DFT results

cubic NaMoO₃(211) surface in Im3̄, cubic / DFT-r2SCAN / surface energy γ 1.28 J m-2
GeSiB38As38 in P3, (10-10) surface / DFT-r2SCAN / surface energy γ 1.80 J m-2
tetragonal RhPd₈(110) surface in I4/mmm, tetragonal, film 11.6 angstroms in thickness / DFT-PBEsol / surface energy γ 1.91 J m-2
orthorhombic BaCaCdPAs(100) surface in Cmc2₁, orthorhombic, film 8.7 angstroms in thickness / PET-MAD-S 1.6+D3(BJ) (machine-learned potential) / surface energy γ 1.08 J m-2